Simulation summary

| Compound | Symmetry | Case | Functional | Remark | Result |
|---|---|---|---|---|---|
| SrNbF6 | Fm-3m | -3.6% uniaxial strain along [110], other dimensions held | DFT (LDA) | - | DOS within ~0.2 eV of E_F 1.578 states/eV per atom; total energy per atom referenced to zero strain 7.774 meV atom⁻¹; uniaxial stress (+ tensile, − compressive) -3.565 GPa |
| (101) Ir4Nb5Pd surface | P4/mmm | 8.4-Å-thick slab | SOGGA | - | DOS within ~0.2 eV of E_F 0.873 states/eV per atom |
| Co2La3NiSn3 | P-62m | - | LDA (VWN) | - | DOS within ~0.2 eV of E_F 0.720 states/eV per atom |
| VSe (vanadium monoselenide) | P6_3/mmc | - | DFT (r2SCAN) | not the ground state | DOS within ~0.2 eV of E_F 0.088 states/eV per atom; DOS spin polarization near E_F 35.85 %; highest spin moment of any atom 2.716 Bohr magnetons |
| Ag2HfZn3 | P4/mmm | on the lattice of Mg2HfZn3 | DFT (r2SCAN) | - | DOS within ~0.2 eV of E_F 0.424 states/eV per atom; Drude ħω_p (rms average over x, y and z) 5.661 eV; intraband plasma frequency ω_p (E ∥ ab) 5.885 eV; c-axis Drude plasma frequency 5.184 eV; direction-averaged ρλ 11.47 10⁻¹⁶ Ω m²; basal-plane ρλ 10.25 10⁻¹⁶ Ω m² |
| ZrTa3C4 | Pm-3m | on the lattice of Ta3MoC4 | TM | - | DOS within ~0.2 eV of E_F 0.270 states/eV per atom |
| Tl2Se | P-3m1 | on the lattice of In2Se | DFT-PBEsol | - | DOS within ~0.2 eV of E_F 0.230 states/eV per atom |
| Al3NiOs2U3 | P-62m | - | DFT-PBEsol | - | DOS within ~0.2 eV of E_F 1.758 states/eV per atom; DOS spin polarization near E_F 56.23 %; highest spin moment of any atom 1.210 Bohr magnetons |
| ReFe2Al | F-43m | - | DFT (r2SCAN) | - | DOS within ~0.2 eV of E_F 0.950 states/eV per atom; average electron speed at the Fermi level 2.758 10⁵ m/s; DOS spin polarization near E_F 16.10 %; G_Hill 59.89 GPa; isotropic Young's modulus in the Voigt–Reuss–Hill (VRH) scheme 162.7 GPa; stiffness matrix element C11 218.8 GPa |
| hexagonal WC | P-6m2 | +2.25% shear strain between [0001] and [11-20] | hybrid DFT (HSE06) | - | DOS within ~0.2 eV of E_F 0.090 states/eV per atom; total energy per atom referenced to zero strain 5.566 meV atom⁻¹; shear stress τ 7.704 GPa |
| Ni7Sb | Fm-3m | - | DFT-PBEsol | - | DOS within ~0.2 eV of E_F 1.391 states/eV per atom; DOS spin polarization near E_F -52.46 %; G_Hill 78.00 GPa; isotropic Young's modulus in the Voigt–Reuss–Hill (VRH) scheme 207.9 GPa; stiffness matrix element C11 269.1 GPa; stiffness matrix element C12 176.4 GPa |
| ScSeY | P4/nmm | ε_biax = +0.8% in the (001) plane | OFR2 | - | DOS within ~0.2 eV of E_F 0.822 states/eV per atom |
| Ag2Al | Cmmm | uniaxially strained by +0.5% along [010] | DFT (r2SCAN) | - | DOS within ~0.2 eV of E_F 0.244 states/eV per atom; total energy per atom referenced to zero strain 0.176 meV atom⁻¹; uniaxial stress (+ tensile, − compressive) 0.429 GPa |
| AlIr2SnZr2 | P-6m2 | keeping the Zr2Ir2GaAl lattice | DFT (r2SCAN) | - | DOS within ~0.2 eV of E_F 0.646 states/eV per atom |
| TiWCu | I4mm | on the lattice of TiWAl | vdW-DF2 | - | DOS within ~0.2 eV of E_F 1.371 states/eV per atom; average electron speed at the Fermi level 2.170 10⁵ m/s |
| AgBa2Cu | P4/mmm | - | MS1 | - | DOS within ~0.2 eV of E_F 0.942 states/eV per atom |